Simulation summary

Task: estimate the r2SCAN+rVV10 result for R3̄c lanthanum aluminate (011̄2)/I4₁/a SrZnF₄ (001).
Answer: shortest interatomic distance across the interface 1.82 Å

Q: What does r2SCAN+rVV10 give for Immm Nb3B4(001) on I4mm BaSrTi2O6(100) [perovskite (110)]?
A: The shortest interatomic distance across the interface is 1.91 Å and the interface dipole potential is 0.59 eV.

Task: estimate the r2SCAN+rVV10 result for Fm3̄m silver (111)/R3c BiAlO₃ (112̄0).
Answer: shortest interatomic distance across the interface 2.18 Å

Task: estimate the r2SCAN+rVV10 result for I4/mcm Pt₃Ge (101)/P2₁2₁2₁ barium germanate (001).
Answer: shortest interatomic distance across the interface 1.91 Å and interface dipole potential 2.29 eV

Q: What does r2SCAN+rVV10 give for P6/mmm CoSn (101̄0)/P4̄m2 AlGaAs₂ (001) [zincblende (100)]?
A: The shortest interatomic distance across the interface is 2.36 Å and the interface dipole potential is -0.29 eV.

Task: estimate the r2SCAN+rVV10 result for I-42d SiO2(100) on Fd-3m Lu2Ti2O7(110), fit 2.
Answer: shortest interatomic distance across the interface 1.59 Å

Task: estimate the r2SCAN+rVV10 result for P-43m Cu3TaTe4(110) on Fm-3m HfO2(110).
Answer: shortest interatomic distance across the interface 2.00 Å

Q: What does r2SCAN+rVV10 give for Pnma dicobalt silicide (101)/P2₁/m zirconium triselenide (001)?
A: The shortest interatomic distance across the interface is 2.16 Å and the interface dipole potential is 0.21 eV.

Q: What does r2SCAN+rVV10 give for R-3m HgIn(01-12) on P3121 AlAsO4(01-12)?
A: The shortest interatomic distance across the interface is 2.17 Å and the interface dipole potential is -2.10 eV.

Q: What does r2SCAN+rVV10 give for Pm3̄n V₃Sb (110)/F4̄3m aluminum phosphide (110)?
A: The shortest interatomic distance across the interface is 2.34 Å and the interface dipole potential is -0.75 eV.

Q: What does r2SCAN+rVV10 give for I4/mcm ditungsten boride (001)/P3̄1m lead metaantimonate (101̄2)?
A: The shortest interatomic distance across the interface is 2.00 Å and the interface dipole potential is 0.93 eV.

Q: What does r2SCAN+rVV10 give for Pm-3m RuAl(111) on R-3m Bi2Te3(0001)?
A: The shortest interatomic distance across the interface is 2.60 Å.